{"compound": "Ca2GaIrO6", "space_group": "P21/c, no. 14", "method": "DFT-r2SCAN", "elastic tensor component C11 [GPa]": 265, "elastic tensor component C12 [GPa]": 139, "elastic tensor component C13 [GPa]": 125, "elastic tensor component C22 [GPa]": 278, "elastic tensor component C23 [GPa]": 131, "elastic tensor component C33 [GPa]": 298}
{"compound": "Ba4GeSiS8", "space_group": "Pmc21, no. 26", "method": "r2SCAN+rVV10", "elastic tensor component C11 [GPa]": 83.2, "elastic tensor component C12 [GPa]": 19.1, "elastic tensor component C13 [GPa]": 29.0, "elastic tensor component C22 [GPa]": 50.7, "elastic tensor component C23 [GPa]": 32.3, "elastic tensor component C33 [GPa]": 80.6}
{"compound": "LaSi5", "space_group": "C2/m, no. 12", "method": "DFT-r2SCAN", "elastic tensor component C11 [GPa]": 99.6, "elastic tensor component C12 [GPa]": 47.3, "elastic tensor component C13 [GPa]": 45.3, "elastic tensor component C22 [GPa]": 162, "elastic tensor component C23 [GPa]": 44.5, "elastic tensor component C33 [GPa]": 61.3}
{"compound": "PbUO4", "space_group": "Pbcm, no. 57", "method": "DFT-r2SCAN", "elastic tensor component C44 [GPa]": 33.4, "elastic tensor component C55 [GPa]": 26.1, "elastic tensor component C66 [GPa]": 22.2}
{"compound": "RhTi5S10", "space_group": "P-1, no. 2", "method": "DFT-r2SCAN", "elastic tensor component C44 [GPa]": 47.9, "elastic tensor component C55 [GPa]": 55.9, "elastic tensor component C66 [GPa]": 46.6, "elastic tensor component C14 [GPa]": 2.4, "elastic tensor component C15 [GPa]": -3.5, "elastic tensor component C16 [GPa]": 4.0}
{"compound": "Sr2PdCuP2", "space_group": "P-6m2, no. 187", "method": "DFT-r2SCAN", "elastic tensor component C11 [GPa]": 160, "elastic tensor component C12 [GPa]": 66.6, "elastic tensor component C13 [GPa]": 35.0, "elastic tensor component C33 [GPa]": 114, "elastic tensor component C44 [GPa]": 38.1}
{"compound": "Sc2Au3In", "space_group": "P-3m1, no. 164", "method": "DFT-r2SCAN", "elastic tensor component C11 [GPa]": 170, "elastic tensor component C12 [GPa]": 94.0, "elastic tensor component C13 [GPa]": 71.3, "elastic tensor component C33 [GPa]": 158, "elastic tensor component C44 [GPa]": 22.8, "elastic tensor component C14 [GPa]": 15.1}
{"compound": "SnB5O7F3", "space_group": "Cmc21", "method": "DFT-r2SCAN", "elastic tensor component C44 [GPa]": 9.5, "elastic tensor component C55 [GPa]": 83.5, "elastic tensor component C66 [GPa]": 7.7}
{"compound": "CsYbS2", "space_group": "P63/mmc, no. 194", "method": "r2SCAN+rVV10", "elastic tensor component C11 [GPa]": 78.9, "elastic tensor component C12 [GPa]": 25.9, "elastic tensor component C13 [GPa]": 27.2, "elastic tensor component C33 [GPa]": 90.8, "elastic tensor component C44 [GPa]": 24.7}
{"compound": "Ba12Pt5As", "space_group": "C2/m, no. 12", "method": "r2SCAN+rVV10", "elastic tensor component C44 [GPa]": 3.3, "elastic tensor component C55 [GPa]": 3.0, "elastic tensor component C66 [GPa]": 10.3, "elastic tensor component C15 [GPa]": 1.9, "elastic tensor component C25 [GPa]": -1.8, "elastic tensor component C35 [GPa]": -0.1}
{"compound": "Nb3TeI7", "space_group": "P3m1, no. 156", "method": "r2SCAN+rVV10", "elastic tensor component C11 [GPa]": 89.1, "elastic tensor component C12 [GPa]": 23.3, "elastic tensor component C13 [GPa]": 8.1, "elastic tensor component C33 [GPa]": 32.5, "elastic tensor component C44 [GPa]": 8.7, "elastic tensor component C14 [GPa]": 1.6}
{"compound": "Ti6CrIr5", "space_group": "Cmmm, no. 65", "method": "DFT-r2SCAN", "elastic tensor component C11 [GPa]": 355, "elastic tensor component C12 [GPa]": 182, "elastic tensor component C13 [GPa]": 187, "elastic tensor component C22 [GPa]": 358, "elastic tensor component C23 [GPa]": 182, "elastic tensor component C33 [GPa]": 307}
{"compound": "ScHf5N5", "space_group": "C2/m, no. 12", "method": "DFT-r2SCAN", "elastic tensor component C46 [GPa]": -0.6}
{"compound": "C3H8N4O2", "space_group": "P21/c, no. 14", "method": "r2SCAN+rVV10", "elastic tensor component C44 [GPa]": 13.7, "elastic tensor component C55 [GPa]": 6.1, "elastic tensor component C66 [GPa]": 6.0, "elastic tensor component C15 [GPa]": -0.7, "elastic tensor component C25 [GPa]": -0.1, "elastic tensor component C35 [GPa]": 4.4}
{"compound": "ZrTi6Sn6", "space_group": "P6/mmm", "method": "DFT-r2SCAN", "elastic tensor component C11 [GPa]": 190, "elastic tensor component C12 [GPa]": 52.8, "elastic tensor component C13 [GPa]": 56.0, "elastic tensor component C33 [GPa]": 179, "elastic tensor component C44 [GPa]": 63.7}
{"compound": "BaLa2Pd9", "space_group": "R-3m, no. 166", "method": "DFT-r2SCAN", "elastic tensor component C11 [GPa]": 169, "elastic tensor component C12 [GPa]": 98.7, "elastic tensor component C13 [GPa]": 78.4, "elastic tensor component C33 [GPa]": 174, "elastic tensor component C44 [GPa]": 26.3, "elastic tensor component C14 [GPa]": 13.7}
{"compound": "Sn3F8", "space_group": "P21/c", "method": "r2SCAN+rVV10", "elastic tensor component C11 [GPa]": 34.4, "elastic tensor component C12 [GPa]": 19.7, "elastic tensor component C13 [GPa]": 24.3, "elastic tensor component C22 [GPa]": 61.2, "elastic tensor component C23 [GPa]": 26.5, "elastic tensor component C33 [GPa]": 82.4}
{"compound": "CaMg2Ti2O7", "space_group": "Cmc21, no. 36", "method": "DFT-r2SCAN", "elastic tensor component C44 [GPa]": 93.4, "elastic tensor component C55 [GPa]": 105, "elastic tensor component C66 [GPa]": 111}
{"compound": "SrCu3Mn4O12", "space_group": "Im-3, no. 204", "method": "r2SCAN+U", "elastic tensor component C11 [GPa]": 416, "elastic tensor component C12 [GPa]": 111, "elastic tensor component C44 [GPa]": 116}
{"compound": "CsYZnTe3", "space_group": "Cmcm, no. 63", "method": "r2SCAN+rVV10", "elastic tensor component C11 [GPa]": 55.1, "elastic tensor component C12 [GPa]": 13.6, "elastic tensor component C13 [GPa]": 8.9, "elastic tensor component C22 [GPa]": 28.1, "elastic tensor component C23 [GPa]": 10.6, "elastic tensor component C33 [GPa]": 68.0}
{"compound": "AgPS", "space_group": "Pnma", "method": "DFT-r2SCAN", "elastic tensor component C11 [GPa]": 129, "elastic tensor component C12 [GPa]": 24.9, "elastic tensor component C13 [GPa]": 61.9, "elastic tensor component C22 [GPa]": 89.1, "elastic tensor component C23 [GPa]": 35.9, "elastic tensor component C33 [GPa]": 94.7}
{"compound": "Sc2Pd3", "space_group": "Cmcm, no. 63", "method": "DFT-r2SCAN", "elastic tensor component C44 [GPa]": 8.4, "elastic tensor component C55 [GPa]": 40.7, "elastic tensor component C66 [GPa]": 39.5}
{"compound": "AgBi2ScS5", "space_group": "Cmc21", "method": "DFT-r2SCAN", "elastic tensor component C11 [GPa]": 87.2, "elastic tensor component C12 [GPa]": 16.8, "elastic tensor component C13 [GPa]": 28.1, "elastic tensor component C22 [GPa]": 59.3, "elastic tensor component C23 [GPa]": 35.4, "elastic tensor component C33 [GPa]": 37.4}
{"compound": "Rh4SbAs3", "space_group": "Pm, no. 6", "method": "DFT-r2SCAN", "elastic tensor component C11 [GPa]": 244, "elastic tensor component C12 [GPa]": 139, "elastic tensor component C13 [GPa]": 122, "elastic tensor component C22 [GPa]": 233, "elastic tensor component C23 [GPa]": 122, "elastic tensor component C33 [GPa]": 205}